Co4Zn in I4/m, spins 120° spiral by GGA-PBEsol => mean distance to the nearest neighbour 2.428 Å
LaSc₂Fe₉ in R3̄m by r²SCAN => net moment 1.59 μB per atom
Ni3Sn-type Ti₃In, In 3d photoelectron line, reference: indium, in space group 139 by r²SCAN => binding energy from the Fermi level 443.02 eV, binding energy shift -0.88 eV, initial state part of the shift -0.81 eV, screening part of the shift -0.06 eV
Na2BaThF8 in C2 by r²SCAN => electrons per atom (filled shells, F 2p) 5.6, band centre from the valence band top (filled shells, F 2p) -0.95 eV